Compound & Space group & Theory & Result & observed \\
\hline
C$_{6}$H$_{6}$MnO$_{6}$S & Pnma, no. 62 & r²SCAN+rVV10 & energy above the convex hull 133 meV per atom; energy of cohesion 4.99 eV per atom; theoretical density 2.00 g/cm3 & - \\
C$_{17}$H$_{26}$N$_{2}$O$_{9}$ & P1, no. 1 & r²SCAN+rVV10 & energy above the convex hull 171 meV per atom; energy of cohesion 4.64 eV per atom; theoretical density 1.45 g/cm3 & - \\
Cs$_{2}$LiGaAs$_{2}$ & Ibam, no. 72 & r²SCAN+rVV10 & energy above the convex hull 0.0 meV per atom; energy of cohesion 2.78 eV per atom; theoretical density 4.76 g/cm3 & - \\
hilgardite-3A (Ca$_{2}$B$_{5}$O$_{9}$Cl·H$_{2}$O) & P1, no. 1 & DFT (r2SCAN) & energy above the convex hull 0.0 meV per atom; energy of cohesion 6.05 eV per atom; theoretical density 2.69 g/cm3 & Ca2B5O9Cl(H2O) (hilgardite-4M, Cc): density 2.71 g/cm³ (measured specific gravity) \\
Li$_{4}$Sc$_{3}$SbS$_{8}$ & R$\bar{3}$m, no. 166 & DFT (r2SCAN) & energy above the convex hull 22 meV per atom; energy of cohesion 4.48 eV per atom; theoretical density 3.02 g/cm3; formation enthalpy with spin-orbit coupling -1.690 eV per atom & - \\
PSe & C2/m & r²SCAN+rVV10 & energy above the convex hull 61 meV per atom; energy of cohesion 3.14 eV per atom; theoretical density 3.63 g/cm3 & - \\
Cs$_{2}$SrBr$_{3}$Cl & Immm, no. 71 & r²SCAN+rVV10 & energy above the convex hull 45 meV per atom; energy of cohesion 3.62 eV per atom; theoretical density 3.53 g/cm3 & - \\
CuPO$_{4}$ & C2/c, no. 15 & DFT (r2SCAN) & energy above the convex hull 73 meV per atom; energy of cohesion 4.70 eV per atom; theoretical density 3.54 g/cm3 & - \\
Rb$_{2}$HgNbBr$_{6}$ & R$\bar{3}$m, no. 166 & r²SCAN+rVV10 & energy above the convex hull 113 meV per atom; energy of cohesion 3.07 eV per atom; theoretical density 3.76 g/cm3; formation enthalpy with spin-orbit coupling -1.255 eV per atom & - \\
K$_{2}$Sb$_{4}$S$_{7}$ & C2/c, no. 15 & r²SCAN+rVV10 & energy above the convex hull 0.0 meV per atom; energy of cohesion 3.33 eV per atom; theoretical density 3.75 g/cm3; formation enthalpy with spin-orbit coupling -0.663 eV per atom & - \\
C13H10BrNO & P-1 & r²SCAN+rVV10 & energy above the convex hull 227 meV per atom; energy of cohesion 5.19 eV per atom; theoretical density 1.77 g/cm3 & - \\
NaUI$_{6}$ & C2, no. 5 & r²SCAN+U & energy above the convex hull 35 meV per atom; theoretical density 4.67 g/cm3 & - \\